DFT results

| crystal | space group | theory | result |
|---|---|---|---|
| MgNiP₂O₇ | P1̄ | r2SCAN+U | elastic stiffness constant C45 -13.1 GPa; elastic stiffness constant C46 6.0 GPa; elastic stiffness constant C56 -1.8 GPa |
| Ag₃IrAu₂ | P4/mmm | DFT-PBEsol | electronic density of states near the Fermi level (within about 0.2 eV) 0.665 states/eV per atom; Hill shear modulus 40.98 GPa; Hill-averaged Young's modulus 113.8 GPa; c11 261.3 GPa; c12 120.6 GPa; c13 143.5 GPa |